r²SCAN shifted to the HSE06 gap predicts that Ba2PuAmO6 [#225] has a direct absorption at 589 nm of 0.00 per μm and an efficiency of an ideal solar cell 0.5 μm thick by direct absorption of 7.0 %.

r²SCAN+rVV10 shifted to the HSE06 gap gives LuTa6Cl18 [#148] a direct absorption at 589 nm of 1.3 per μm.

r²SCAN shifted to the HSE06 gap gives Ba3IrO6 [#225] a direct absorption at 589 nm of 0.25 per μm and an efficiency of an ideal solar cell 0.5 μm thick by direct absorption of 12.6 %.

r²SCAN shifted to the HSE06 gap gives HfTcFeSb [F-43m] a direct absorption at 589 nm of 19 per μm and an efficiency of an ideal solar cell 0.5 μm thick by direct absorption of 32.5 %.

r²SCAN+U shifted to the HSE06 gap gives In2V2O7 [#227] a direct absorption at 589 nm of 0.00 per μm and an efficiency of an ideal solar cell 0.5 μm thick by direct absorption of 7.3 %.

r²SCAN+rVV10 shifted to the HSE06 gap predicts that Na3ScPu2Se6 [#12] has a direct absorption at 589 nm of 0.00 per μm.

r²SCAN shifted to the HSE06 gap predicts that Am2Ge2O7 [#227] has a direct absorption at 589 nm of 2.4 per μm and an efficiency of an ideal solar cell 0.5 μm thick by direct absorption of 20.9 %.

r²SCAN shifted to the HSE06 gap gives Ba2ZnTeO6 [#225] a direct absorption at 589 nm of 0.00 per μm and an efficiency of an ideal solar cell 0.5 μm thick by direct absorption of 2.6 %.

r²SCAN shifted to the HSE06 gap predicts that HgRh2Se4 [Fd-3m] has a direct absorption at 589 nm of 47 per μm and an efficiency of an ideal solar cell 0.5 μm thick by direct absorption of 23.5 %.